Computed values

| Formula | Symmetry | Functional | Remark | Result |
|---|---|---|---|---|
| hexagonal ordered W$_{0.5}$Mo$_{0.5}$Se$_{2}$ | P$\bar{6}$m2 | r2SCAN + spin-orbit coupling | The undoped crystal's own electrons and holes change the coefficient by 10 μV/K or more up to 10¹⁸ per cm³ at 900 K, and the second set's often at heavier doping and lower temperature too. Those values hang on the gap, and on giving electrons and holes the same relaxation time. r2SCAN usually makes a gap too narrow. HSE06 gives these bands a gap of 1.30 eV | undoped Seebeck coefficient (600 K) -162 μV/K; undoped Seebeck coefficient (900 K) -88 μV/K |
| hexagonal ZnMoN$_{2}$ | P6$_{3}$/mmc | HSE06 + spin-orbit coupling | - | undoped Seebeck coefficient (a, 900 K) -63 μV/K; undoped Seebeck coefficient (c, 600 K) -359 μV/K; undoped Seebeck coefficient (c, 900 K) -261 μV/K |
| monoclinic Zr$_{2}$TiPd$_{4}$As$_{4}$ | Pm | HSE06 + spin-orbit coupling | - | undoped Seebeck coefficient (third, 300 K) -8 μV/K; undoped Seebeck coefficient (third, 600 K) -13 μV/K; undoped Seebeck coefficient (third, 900 K) -21 μV/K |
| monoclinic Ag$_{3}$BiCd$_{2}$O$_{6}$ | C2/m | r2SCAN + spin-orbit coupling | The undoped crystal's own electrons and holes change the coefficient by 10 μV/K or more up to 10²¹ per cm³ at 300 K, up to 10²¹ at 600 K and up to 10²¹ at 900 K, and the second set's often at heavier doping and lower temperature too. Those values, of which some even have their sign reversed, hang on the overlap, and on giving electrons and holes the same relaxation time. r2SCAN can close a real gap. HSE06 gives these bands a gap of 0.76 eV | undoped Seebeck coefficient (third, 300 K) 7 μV/K; undoped Seebeck coefficient (third, 600 K) 9 μV/K; undoped Seebeck coefficient (third, 900 K) 5 μV/K |
| SrLaCuTe2S | Cmcm | HSE06 + spin-orbit coupling | - | undoped Seebeck coefficient (a, 600 K) 25 μV/K; undoped Seebeck coefficient (a, 900 K) -26 μV/K; undoped Seebeck coefficient (b, 900 K) -1 μV/K; undoped Seebeck coefficient (c, 600 K) -374 μV/K; undoped Seebeck coefficient (c, 900 K) -388 μV/K |
| orthorhombic Ba$_{2}$AgSi$_{3}$ | Fddd | r2SCAN + spin-orbit coupling | The undoped crystal's own electrons and holes change the coefficient by 10 μV/K or more up to 10¹⁹ per cm³ at 300 K, up to 10²⁰ at 600 K and up to 10²¹ at 900 K, and the second set's often at heavier doping and lower temperature too. Those values, of which some even have their sign reversed, hang on the gap, and on giving electrons and holes the same relaxation time. r2SCAN usually makes a gap too narrow | undoped Seebeck coefficient (c, 300 K) 114 μV/K; undoped Seebeck coefficient (c, 600 K) 60 μV/K |
| cubic BaIrP | P2$_{1}$3 | r2SCAN + spin-orbit coupling | The undoped crystal's own electrons and holes change the coefficient by 10 μV/K or more up to 10²¹ per cm³ at 300 K, up to 10²¹ at 600 K and up to 10²¹ at 900 K, and the second set's often at heavier doping and lower temperature too. Those values, of which some even have their sign reversed, hang on the overlap, and on giving electrons and holes the same relaxation time. r2SCAN can close a real gap. HSE06 gives these bands no gap | undoped Seebeck coefficient (300 K) -1 μV/K; undoped Seebeck coefficient (600 K) 1 μV/K; undoped Seebeck coefficient (900 K) 3 μV/K |
| YSc5N6 | C2/m | HSE06 + spin-orbit coupling | - | undoped Seebeck coefficient (600 K) -268 μV/K; undoped Seebeck coefficient (900 K) -183 μV/K |